Simulation summary

Calculations on Br<sub>I</sub> in a sheet of ZrS<sub>2</sub>I<sub>2</sub> (on 1 of 12 sublattice sites) with PET-OMat-S (machine-learned potential) yield an energy of substitution of -0.57 eV. Calculations on V<sub>Br</sub> in Li<sub>6</sub>NBr<sub>3</sub> (Ibca, No. 73) (Wyckoff 8d, x = 0.25, y = 0.23, z = 0, optimal growth conditions for forming this defect) with r2SCAN with HSE06 band edges yield an energy of defect formation with the Fermi level at the gap centre of 0.12 eV. Calculations on Hf4IrAu (P4/mmm) with PET-OMat-S (machine-learned potential) yield a lowest ω<sub>opt</sub>(Γ) (< 0 if imaginary) of 61.39 cm-1. With r2SCAN+U, we obtain for Eu2SiO3Cl2 (I4/m) a ⟨μ<sub>spin</sub>(Eu)⟩ including induced moments of 6.99 μ_B. With r2SCAN, we obtain for SrNiRuP2 (I-4m2) a small-sphere absorption in water over the 400–700 nm range of 21 μm²/μm³ and a small-sphere absorption in water over the 700–1350 nm range of 9.0 μm²/μm³. Calculations on Zr<sub>2</sub>Ni<sub>12</sub>Si<sub>7</sub> (P-3, No. 147) (biaxial ε<sub>∥</sub> = -3.6%, (11-20) plane) with LDA yield a density of states within about 0.4 eV of the Fermi energy of 0.496 states/eV per atom. Calculations on Ca2Au9Ga3 (C222) with r2SCAN yield a DOS at the Fermi level (SOC included) of 0.29 per eV per atom. Calculations on Ir5Co (P4/mmm) with LDA yield a magnetization M of 0.20 μ_B/atom. Calculations on the ZrAuIn(311) surface (F-43m, No. 216) (terminated by a half layer of Au, with In beneath and, on the other side, terminated by a half layer of Au, with Zr beneath) with r2SCAN yield an average surface formation energy of 1.81 J/m² and an azimuthally averaged mean surface stress (tensile > 0) of 0.8 N/m. Calculations on SrTa<sub>2</sub>Nb<sub>2</sub>O<sub>6</sub> (P4/mmm, No. 123) with HSE06 yield a density of states within about 0.4 eV of the Fermi energy of 0.142 states/eV per atom. With r2SCAN+rVV10, we obtain for I-42d ZnSnAs<sub>2</sub>(110) with a F-43m BAs(110) overlayer an interface separation energy of 1.34 J/m², a d<sub>min</sub> (film–substrate) of 2.05 Å and an interface dipole potential of 0.64 eV. With r2SCAN, we obtain for GaAlN2 (Pmc21) (remark: signs depend on the cell's orientation) an e<sub>15</sub> of -0.32 C/m², an e<sub>24</sub> of -0.32 C/m², an e<sub>31</sub> of -0.50 C/m², an e<sub>32</sub> of -0.48 C/m² and an e<sub>33</sub> of 1.03 C/m². Calculations on the Ba<sub>2</sub>Mg<sub>2</sub>P<sub>3</sub>(10-1) surface (C2/m, No. 12) (Mg-terminated, with BaP beneath) with r2SCAN+rVV10 yield a directionally averaged tensile surface stress of 0.5 N/m. Calculations on Mg<sub>16</sub>HfAl<sub>12</sub> (R3m, No. 160) with r2SCAN yield a Hf-site V<sub>zz</sub> of -1.31 ×10²¹ V/m², an EFG asymmetry parameter η at the Hf site of 0.00, a Hf quadrupolar coupling magnitude of 107 MHz and a highest Hf NQR frequency of 22.8 MHz. Calculations on CrMnRh2 (P4/mmm) with r2SCAN yield a small-sphere absorption in water over the 400–700 nm range of 8.9 μm²/μm³ and a small-sphere absorption in water over the 700–1350 nm range of 4.0 μm²/μm³. With r2SCAN, we obtain for YMoN3 (Ama2) (+0.75% biaxial strain in the (010) plane) a lowest ω<sub>opt</sub>(Γ) (< 0 if imaginary) of 72.30 cm-1, a ⟨ε<sub>∞</sub>⟩ of 7.554 and a static refractive index n(0) averaged over directions of 2.748.